Q: What does DFT-PBE give for In2AlN3 in I-4m2?
A: The unit cell volume (12 atoms) is 168.9 Å³.

Q: What does DFT-r2SCAN give for LiCuPuS3 in P21/m?
A: The cell volume V is 227.2 Å³ and the number of atoms in the cell is 12.

Task: estimate the r²SCAN-L result for Ti4Si2CN in P-3m1.
Answer: unit cell volume 100.8 Å³ and number of formula units Z 1

Q: What does PET-OMat-S (machine-learned potential) give for Sr2Te3Se3 in Cm?
A: The unit cell volume is 472.9 Å³ and the number of atoms in the cell is 16.

Q: What does DFT-r2SCAN give for Ca13Ni2Zn4 in Immm?
A: The unit-cell volume (38 atoms) is 1211 Å³.

Task: estimate the DFT-PBEsol result for Zr2AuZn in Cmmm.
Answer: volume of the conventional unit cell 147.7 Å³ and number of atoms in the cell 8

Q: What does MACE-MPA-0 (machine-learned potential) give for BaSnHfTiO6 in F-43m?
A: The volume of the conventional unit cell (Z = 4) is 544.7 Å³.

Task: estimate the PBE0 result for B1 magnesium monosulfide.
Answer: cell volume V (8 atoms) 140.4 Å³ and volume per atom 17.55 Å³